DFT results

[PBEsol+DMFT] MgNi2Al [P63/mmc]: electronic specific heat coefficient Cel/T = 5.996 mJ/(mol K²)
[r²SCAN] NPdZr6 [P-1, triclinic]: energy above the convex hull = 102 meV atom⁻¹, atomization energy per atom = 5.99 eV per atom, DOS at the Fermi level = 0.86 per eV per atom, γ_bare = 16.32 mJ/(mol K²), density ρ = 7.04 g/cm³
[PBEsol+DMFT] CLa2Mn2Si2 [C2/m, monoclinic]: electronic specific heat coefficient Cel/T = 16.422 mJ/(mol K²)
[r²SCAN] Ag3Sb phase: (V_compound − V_elements)/V_elements = -6.73 %, heat of formation (ΔH_form) = 16.92 kJ/mol, formation energy relative to competing phases = 16.8 kJ/mol, E-modulus = 53.7 GPa, B0 = 84 GPa, shear modulus G = 19 GPa
[r²SCAN] C3La2Mn2 [C2/m, monoclinic]: energy above the convex hull = 91 meV atom⁻¹, atomization energy per atom = 5.51 eV per atom, DOS at the Fermi level = 0.44 per eV per atom, γ_bare = 7.21 mJ/(mol K²), density ρ = 6.87 g/cm³
[PBEsol+DMFT] Co3Rh [P-6m2, hexagonal]: electronic specific heat coefficient Cel/T = 56.92 mJ/(mol K²)
[a learned potential, harmonic, on a structure that the potential relaxed and DFT didn't] ZnO3H4 [P31c]: vibrational zero-point energy calculated with a machine learning force field = 193.4 meV atom⁻¹, harmonic lattice entropy at 298 K from ML force field phonons = 117.6 J/(mol K)
[r²SCAN] AlCu2Ni [P4/mmm, tetragonal]: energy above the convex hull = 52 meV atom⁻¹, atomization energy per atom = 4.29 eV per atom, DOS at the Fermi level = 0.50 per eV per atom, γ_bare = 4.68 mJ/(mol K²), density ρ = 7.60 g/cm³
[PBEsol+DMFT] CoNi5 [C2/m, monoclinic]: electronic specific heat coefficient Cel/T = 139.80 mJ/(mol K²)
[r²SCAN+rVV10] Hf2La2O5Te2 [I4/mmm, tetragonal]: vibrational entropy at 50 K = 34 J/(mol K), vibrational entropy at 100 K = 103 J/(mol K), vibrational entropy at 200 K = 224 J/(mol K), vibrational entropy at 298 K = 314 J/(mol K), vibrational entropy at 600 K = 488 J/(mol K), vibrational entropy at 1000 K = 625 J/(mol K)
[PBEsol+DMFT] MoS8V2W [Imm2, orthorhombic]: electronic specific heat coefficient Cel/T = 23.74 mJ/(mol K²)
[r²SCAN] Bi3Pd5 [Cmcm, orthorhombic]: energy above the convex hull = 57 meV atom⁻¹, atomization energy per atom = 3.64 eV per atom, DOS at the Fermi level = 0.52 per eV per atom, γ_bare = 9.84 mJ/(mol K²), density ρ = 12.45 g/cm³, ΔEf with SOC = -0.149 eV per atom
[r²SCAN+rVV10] Cs4F3H [Pm-3m, cubic]: vibrational entropy at 50 K = 76.0 J/(mol K), vibrational entropy at 100 K = 162.4 J/(mol K), vibrational entropy at 200 K = 272.0 J/(mol K), vibrational entropy at 298 K = 343.2 J/(mol K), vibrational entropy at 600 K = 475.2 J/(mol K), vibrational entropy at 1000 K = 575.2 J/(mol K)
[r²SCAN] Ca3Pt7B2 [R-3m]: energy above the convex hull = 0.0 meV atom⁻¹, atomization energy per atom = 5.78 eV per atom, DOS at the Fermi level = 0.19 per eV per atom, γ_bare = 5.4 mJ/(mol K²), density ρ = 12.65 g/cm³, ΔEf with SOC = -0.889 eV per atom
[PBEsol+DMFT] NbPt2 [Immm, orthorhombic]: electronic specific heat coefficient Cel/T = 4.056 mJ/(mol K²)
[r²SCAN+rVV10] Bi2MoS [C2/m, monoclinic]: energy above the convex hull = 59 meV atom⁻¹, atomization energy per atom = 3.86 eV per atom, DOS at the Fermi level = 0.26 per eV per atom, γ_bare = 2.44 mJ/(mol K²), density ρ = 8.91 g/cm³, ΔEf with SOC = -0.299 eV per atom